Computed values

[DFT (r2SCAN)] CoNi2Pt6 (Fmmm): calculated E_gap with SO coupling = 0.00 eV
[DFT (r2SCAN)] Ca3Ag(CO3)4 (C2): mean Bader charge on silver atoms = 0.96 e, mean Bader charge on calcium atoms = 1.67 e, mean Bader charge on carbon atoms = 2.39 e, mean Bader charge on oxygen atoms = -1.29 e
[hybrid DFT (HSE06)] K2Co3(SO4)3(OH)2·2H2O (Cmc21): calculated smallest direct gap = 4.86 eV
[DFT (r2SCAN)] NiRhBe2 (Fm-3m): density = 7.75 g/cm3, ΔE vs. competing phases = -18 meV/atom, E_coh per atom = 5.03 eV/atom, total density of states (TDOS) at E_F = 0.27 per eV per atom